First-principles data

Formula, Symmetry, Case, Theory, Formation energy per atom [eV atom⁻¹]
CdCaSi₂O₆, P4/mmm, (1+1) SL, MACE-MPA-0 (machine-learned potential), -2.44
C₆H₇AuN₄, P-1, -, r2SCAN+rVV10, 0.04
MnReV₆, Cmmm, -, PET-OMat-S (machine-learned potential), -0.20
YTbLa₂Ca₇O₉, Cmmm, -, r2SCAN0, -2.85
Ag2RhCl6, R-3, -, r2SCAN+rVV10, -0.75
La2TiIr3Ge4, P-4m2, -, r2SCAN meta-GGA, -0.83
AlPt₄Sr₂Si₃, P-4m2, -, r2SCAN meta-GGA, -1.00
Cd₂Ba₄As₃P, Cm, -, PET-OMat-S (machine-learned potential), -0.87
Hf₃Li₄S₈, R-3m, -, r2SCAN meta-GGA, -1.72
MnYTe₃, Cmcm, -, HSE06+D3, -1.15
Ag3ZrNbS5, P4mm, -, r2SCAN+rVV10, -0.71
In₆YLa, P-6m2, -, r2SCAN meta-GGA, -0.52
Au₃Ni₁₂Co, P4/mmm, -, DFT (PBEsol), 0.07
2H-TaLiS₂, -, -, r2SCAN meta-GGA, -1.45
B₁₃C₂, R-3m, -, r2SCAN meta-GGA, -0.09
GaIn₂Ni₃, P-6m2, -, r2SCAN meta-GGA, -0.27